Computed values

DFT-r2SCAN run on Sr2PbTi4SnO12 (Pmm2, No. 25) finished: net spin moment = 0.00 μ_B/atom
DFT-HSE06 run on Zn3Ga2Se6 (C2, No. 5) finished: net spin moment = 0.00 μ_B/atom
DFT-r2SCAN run on Heusler Co2FeGa finished: net spin moment = 1.29 μ_B/atom; vs lab value: saturation moment per atom 1.29 μB (at 4.2 or 5 K)
DFT-PBEsol run on LaYC2 (Pmn21, No. 31) finished: net spin moment = 0.00 μ_B/atom
r²SCAN+U run on Mn4OF6 (P63mc, No. 186) finished: net spin moment = 0.00 μ_B/atom
r²SCAN+U+rVV10 run on Na2Mn2Cl7 (C2/m, No. 12) finished: net spin moment = 0.00 μ_B/atom
DFT-r2SCAN run on Ba2NiO4 (I4/mmm, No. 139) (remark: the magnetic order is undecided) finished: net spin moment = 0.11 μ_B/atom
DFT-r2SCAN run on Al4Si3 (P-4m2, No. 115) finished: net spin moment = 0.00 μ_B/atom
BEEF-vdW run on Li3CuBr6 (R3, No. 146) finished: net spin moment = 0.20 μ_B/atom
r²SCAN+rVV10 run on Bi2O2SeCl (P4/nmm) finished: net spin moment = 0.00 μ_B/atom
r²SCAN+rVV10 run on SrCaSi (Pnma) finished: net spin moment = 0.00 μ_B/atom
r²SCAN+U+rVV10 run on NaBiVCl6 (P-31c, No. 163) finished: net spin moment = 0.33 μ_B/atom
DFT-r2SCAN run on La2Mg4CoIr (Amm2, No. 38) finished: net spin moment = 0.00 μ_B/atom
DFT-HSE06 run on MnAu3Cd (P21/m, No. 11) finished: net spin moment = 0.91 μ_B/atom
r²SCAN+rVV10 run on Pb2Cu3O2(NO3)2(SeO3)2 (Cmc21, No. 36) finished: net spin moment = 0.13 μ_B/atom
DFT-r2SCAN run on Ca2PdH4 (Pnma, No. 62) finished: net spin moment = 0.00 μ_B/atom